{"formula": "γ′-V2O5", "sg": "Pnma", "measured": "V2O5 (Pmmn): heat capacity = 130.6 J/(mol K) (298.15 K)", "xc": "r2SCAN meta-GGA", "isochoric molar heat capacity at 50 K [J/(mol K)]": 21.7, "isochoric molar heat capacity at 100 K [J/(mol K)]": 53.9, "isochoric molar heat capacity at 200 K [J/(mol K)]": 100.1, "isochoric molar heat capacity at 298 K [J/(mol K)]": 125.3, "isochoric molar heat capacity at 600 K [J/(mol K)]": 156.8, "isochoric molar heat capacity at 1000 K [J/(mol K)]": 167.3}
{"formula": "MoFeGe", "sg": "F-43m", "xc": "r2SCAN meta-GGA", "isochoric molar heat capacity at 50 K [J/(mol K)]": 9.0, "isochoric molar heat capacity at 100 K [J/(mol K)]": 33.9, "isochoric molar heat capacity at 200 K [J/(mol K)]": 59.1, "isochoric molar heat capacity at 298 K [J/(mol K)]": 66.9, "isochoric molar heat capacity at 600 K [J/(mol K)]": 72.9, "isochoric molar heat capacity at 1000 K [J/(mol K)]": 74.1}
{"formula": "Rb2PtTe2", "sg": "Immm", "xc": "r2SCAN+rVV10", "isochoric molar heat capacity at 50 K [J/(mol K)]": 73.0, "isochoric molar heat capacity at 100 K [J/(mol K)]": 105.5, "isochoric molar heat capacity at 200 K [J/(mol K)]": 119.0, "isochoric molar heat capacity at 298 K [J/(mol K)]": 122.0, "isochoric molar heat capacity at 600 K [J/(mol K)]": 124.0, "isochoric molar heat capacity at 1000 K [J/(mol K)]": 124.5}
{"formula": "HfZr2Pd4Sb4", "sg": "I-42m", "xc": "r2SCAN meta-GGA", "isochoric molar heat capacity at 50 K [J/(mol K)]": 90, "isochoric molar heat capacity at 100 K [J/(mol K)]": 191, "isochoric molar heat capacity at 200 K [J/(mol K)]": 249, "isochoric molar heat capacity at 298 K [J/(mol K)]": 263, "isochoric molar heat capacity at 600 K [J/(mol K)]": 272, "isochoric molar heat capacity at 1000 K [J/(mol K)]": 273}
{"formula": "Bi2GeS4", "sg": "Pnma", "xc": "r2SCAN+rVV10", "isochoric molar heat capacity at 50 K [J/(mol K)]": 64.4, "isochoric molar heat capacity at 100 K [J/(mol K)]": 116.2, "isochoric molar heat capacity at 200 K [J/(mol K)]": 154.7, "isochoric molar heat capacity at 298 K [J/(mol K)]": 165.2, "isochoric molar heat capacity at 600 K [J/(mol K)]": 172.2, "isochoric molar heat capacity at 1000 K [J/(mol K)]": 173.6}
{"formula": "neodymium oxytungstate (Nd2WO6)", "sg": "P212121", "xc": "r2SCAN meta-GGA", "isochoric molar heat capacity at 50 K [J/(mol K)]": 35.1, "isochoric molar heat capacity at 100 K [J/(mol K)]": 80.1, "isochoric molar heat capacity at 200 K [J/(mol K)]": 141.3, "isochoric molar heat capacity at 298 K [J/(mol K)]": 174.6, "isochoric molar heat capacity at 600 K [J/(mol K)]": 208.8, "isochoric molar heat capacity at 1000 K [J/(mol K)]": 218.7}
{"formula": "NbSeI", "sg": "R3m", "xc": "r2SCAN+rVV10", "isochoric molar heat capacity at 50 K [J/(mol K)]": 26.1, "isochoric molar heat capacity at 100 K [J/(mol K)]": 50.4, "isochoric molar heat capacity at 200 K [J/(mol K)]": 66.6, "isochoric molar heat capacity at 298 K [J/(mol K)]": 70.8, "isochoric molar heat capacity at 600 K [J/(mol K)]": 73.8, "isochoric molar heat capacity at 1000 K [J/(mol K)]": 74.4}
{"formula": "dinickel boride (Ni2B)", "sg": "I4/mcm", "measured": "heat capacity = 63.6 J/(mol K) (298 K)", "xc": "r2SCAN meta-GGA", "isochoric molar heat capacity at 50 K [J/(mol K)]": 6.6, "isochoric molar heat capacity at 100 K [J/(mol K)]": 25.5, "isochoric molar heat capacity at 200 K [J/(mol K)]": 50.4, "isochoric molar heat capacity at 298 K [J/(mol K)]": 61.5, "isochoric molar heat capacity at 600 K [J/(mol K)]": 71.1, "isochoric molar heat capacity at 1000 K [J/(mol K)]": 73.5}
{"formula": "CuMg(SeO3)2", "sg": "C2/m", "xc": "r2SCAN meta-GGA", "isochoric molar heat capacity at 50 K [J/(mol K)]": 33, "isochoric molar heat capacity at 100 K [J/(mol K)]": 84, "isochoric molar heat capacity at 200 K [J/(mol K)]": 151, "isochoric molar heat capacity at 298 K [J/(mol K)]": 188, "isochoric molar heat capacity at 600 K [J/(mol K)]": 229, "isochoric molar heat capacity at 1000 K [J/(mol K)]": 241}
{"formula": "LaGa2Al2", "sg": "I4/mmm", "xc": "r2SCAN meta-GGA", "isochoric molar heat capacity at 50 K [J/(mol K)]": 36.5, "isochoric molar heat capacity at 100 K [J/(mol K)]": 78.0, "isochoric molar heat capacity at 200 K [J/(mol K)]": 108.5, "isochoric molar heat capacity at 298 K [J/(mol K)]": 117.0, "isochoric molar heat capacity at 600 K [J/(mol K)]": 122.5, "isochoric molar heat capacity at 1000 K [J/(mol K)]": 124.0}
{"formula": "D8₈ Mn5Si3", "measured": "heat capacity = 195.49 J/(mol K) (298.15 K)", "xc": "r2SCAN meta-GGA", "isochoric molar heat capacity at 50 K [J/(mol K)]": 24.0, "isochoric molar heat capacity at 100 K [J/(mol K)]": 84.0, "isochoric molar heat capacity at 200 K [J/(mol K)]": 150.4, "isochoric molar heat capacity at 298 K [J/(mol K)]": 174.4, "isochoric molar heat capacity at 600 K [J/(mol K)]": 192.8, "isochoric molar heat capacity at 1000 K [J/(mol K)]": 196.8}
{"formula": "Pt5ZnP", "sg": "P4/mmm", "xc": "r2SCAN meta-GGA", "isochoric molar heat capacity at 50 K [J/(mol K)]": 69.3, "isochoric molar heat capacity at 100 K [J/(mol K)]": 123.9, "isochoric molar heat capacity at 200 K [J/(mol K)]": 157.5, "isochoric molar heat capacity at 298 K [J/(mol K)]": 165.9, "isochoric molar heat capacity at 600 K [J/(mol K)]": 172.2, "isochoric molar heat capacity at 1000 K [J/(mol K)]": 173.6}